Computed values

When Zr2WS3Se3 [P3m1, no. 156] is calculated with rVV10, the DOS within ~0.2 eV of EF is 0.257 states/eV per atom, the isotropic shear modulus μ (Hill approximation) is 26.04 GPa, the VRH-averaged elastic modulus E is 64.16 GPa, the stiffness matrix element C11 is 120.9 GPa, the stiffness matrix element C12 is 26.61 GPa and the stiffness matrix element C13 is 12.96 GPa.